Calculated properties

| Compound | Symmetry | System | Method | Remark | Result |
|---|---|---|---|---|---|
| Ba₅SrAs₄ | Immm, #71 | - | r2SCAN+rVV10 | - | field gradient Vzz (Sr) 10.6 ×10²¹ V/m²; field gradient's asymmetry (Sr) 0.15; quadrupole coupling size (Sr) 78.3 MHz; highest NQR line (Sr) 13.0 MHz |
| CoC₆O₂N₆H₈ | C2/m, #12 | - | r2SCAN+rVV10 shifted to the HSE06 gap | - | refractive index at 589 nm (at 5° from a) 1.48; refractive index at 589 nm (nearly perpendicular to the ab plane) 1.58; refractive index at 589 nm (along b) 1.87 |
| InSb₃SeTe₅ | Pm, #6 | - | B1WC | - | calculated band gap 0.50 eV |
| YTa3N6 | P21/m | - | DFT (r2SCAN) | - | density 9.11 g/cm³; energy above competing phases -4 meV/atom; cohesive energy 7.11 eV/atom |
| Nb₄Si₃GeSe₄ | I4̄2m, #121 | - | rVV10 | - | density of states within about 0.4 eV of the Fermi level 0.470 states/eV per atom; shear modulus (Hill average) 36.18 GPa; Young's modulus (Hill average) 90.98 GPa; highest zone-centre vibration of the computed cell 450.4 cm⁻¹; Poisson's ratio (Hill average) 0.257 |
| Sc₄CoCu₃ | P4/mmm, #123 | - | DFT (r2SCAN) | - | elastic constant (C11) 152 GPa; elastic constant (C12) 68.5 GPa; elastic constant (C13) 69.7 GPa; elastic constant (C33) 149 GPa; elastic constant (C44) 51.2 GPa; elastic constant (C66) 52.8 GPa |
| BaSrMgSi₂O₇ | P2₁, #4 | - | DFT (r2SCAN) | - | volume 14.5 Å³ per atom |
| Ta₂Fe | I4/mmm, #139 | - | DFT (r2SCAN) | - | plasma frequency 4.60 eV; rms Fermi velocity 5.78 ×10⁵ m/s; resistivity times mean free path 14.6 ×10⁻¹⁶ Ω m²; lowest plasma frequency 3.83 eV; highest plasma frequency 4.93 eV; resistivity times mean free path along best axis 12.6 ×10⁻¹⁶ Ω m² |
| PuFe₂GeC | Cmcm, #63 | - | DFT (r2SCAN) | - | volume 14.4 Å³ per atom |
| Li₃LaBi₂ | P3̄m1, #164 | 600 K | DFT (r2SCAN) | - | frequency below which heat is carried in 100 nm grains (50%) 43 cm-1; frequency below which heat is carried in 100 nm grains (90%) 76 cm-1 |
| Sn₃PbO₈ | Pm, #6 | - | hybrid DFT (HSE06) | - | calculated smallest direct gap 2.013 eV; median energy of the optical transitions 9.145 eV |
| Ca3ScZn4 | P4/mmm | - | DFT (r2SCAN) | - | resistivity times mean free path along worst axis 26.3 ×10⁻¹⁶ Ω m² |
| Ba₉Ta₂(N₃)N₉ | P1̄, #2 | - | DFT (r2SCAN) | - | calculated least direct gap with spin-orbit coupling 1.53 eV |
| Ca₂GeB₂O₇ | P4̄2₁m, #113 | 300 K | DFT (r2SCAN) | - | lattice thermal conductivity (a) 7.6 W/(m K); lattice thermal conductivity (b) 7.6 W/(m K); lattice thermal conductivity (c) 6.2 W/(m K) |
| Cu₂P₇ | C2/m, #12 | Si_{P} defect, Wyckoff 8j, (x, y, z) = (0.02, 0.25, 0.58), defect E_f minimized over growth conditions | r2SCAN with HSE06 band edges | - | formation energy with Fermi level in mid gap 0.86 eV |
| Ga2SeS | Imm2 | sheet, 2 layers | DFT (r2SCAN) | - | surface electron affinity 3.67 eV |
| Na₂ZnGeS₄ | I4̄, #82 | - | DFT (r2SCAN) | - | energy above hull 11 meV/atom; cohesive energy 3.40 eV/atom; density 2.85 g/cm³ |
| LaPdCuGa | R3m, #160 | - | DFT-PBEsol | - | lowest optical phonon at the zone centre (negative if imaginary) 69.68 cm⁻¹; resistivity from phonons at 300 K (in the basal plane) 25.60 μΩ cm; resistivity from phonons at 300 K (along c) 101.9 μΩ cm; electron-phonon coupling constant λ 0.677; electrons' mean free path at 300 K 4.073 nm |
| V₂Mn₃Al | Cmmm, #65 | - | TM | doubtful | density of states within about 0.2 eV of the Fermi level 0.541 states/eV per atom; spin polarisation near the Fermi level -22.52 %; largest spin moment on one atom 2.126 μB |
| NaNiIO₆ | P312, #149 | - | DFT (r2SCAN) | - | electronic permittivity 4.84; ionic permittivity 3.63; refractive index 2.20; birefringence 0.784; reflectance below the gap 0.141; electronic polarisability 14.7 Å³ per formula unit |
| W2FeIr9 | P4/mmm | - | DFT (r2SCAN) | - | mean Bader basin volume (W) 11.7 Å³; mean Bader basin volume (Fe) 9.4 Å³; mean Bader basin volume (Ir) 15.4 Å³ |
| KGa₂F₇ | Cmmm, #65 | - | DFT (r2SCAN) | - | energy of formation -2.88 eV per atom |
| CaZn₂Si₂O₇·H₂O | Aea2, #41 | 300 K | DFT (r2SCAN) | - | isochoric heat capacity 2.40 MJ/(m³ K) |
| amorphous Al-O-N (42.9 at.% O and 14.3 at.% N, balance Al) | - | Hᵢ defect, mean value for the sites sampled | hybrid DFT (HSE06) | this method failed its lab check in oxides; a learned potential made the glass; the carrier often lies away from the defect; often metastable | transition level above valence band (+1/0) 4.44 eV; transition level below conduction band (+1/0) 0.13 eV |
| TlInB₂O₆ | R3̄, #148 | -3% biaxial strain parallel to (112̄0) | GW (G0W0@PBE) | - | calculated band gap 3.36 eV |
| Ca₂Mg₃Au₂Ga | Cm, #8 | - | DFT (r2SCAN) | - | elastic constant (C44) 45.5 GPa; elastic constant (C55) 18.8 GPa; elastic constant (C66) 27.5 GPa; elastic constant (C15) -3.7 GPa; elastic constant (C25) 2.4 GPa; elastic constant (C35) -3.6 GPa |
| Zr₄GeSi | I422, #97 | -1.5% biaxial strain parallel to (100) | DFT (r2SCAN) | - | lowest optical phonon at the zone centre (negative if imaginary) 139.6 cm⁻¹ |
| C12H12CdI2N6 | P-1 | - | r2SCAN+rVV10 | - | elastic constant (C45) -5.5 GPa; elastic constant (C46) 2.1 GPa; elastic constant (C56) -0.8 GPa |
| ZrVFe3Co | R3m | on the lattice of ZrNbFe3Co | PBEsol+DMFT | - | largest lasting moment of a d shell in the paramagnet 0.810 μB; largest instantaneous moment of a d shell 2.108 μB; mass enhancement of the quasiparticles 1.975 |
| SrAl₂SnSi | P3m1, #156 | - | DFT (r2SCAN) | - | mean interband ε2 from 800 to 2500 nm 4.1 |
| C₁₁H₉N₃O₂S | P2₁, #4 | - | r2SCAN+rVV10 | - | elastic constant (C46) 2.3 GPa |
| EuCd | Pm-3m | - | DFT (r2SCAN) | - | wavelength (dip in reflectance) 570 nm; reflectance (dip in reflectance) 44 % |